Simulation summary

Crystal	Symmetry	Theory	Mean linear thermal expansivity at room temperature from fully quasi-harmonic HSE06 phonons [×10⁻⁶ K⁻¹]
GaSiPN₄	R-3	fully quasi-harmonic phonons in HSE06 (with r²SCAN's k-mesh correction)	1.4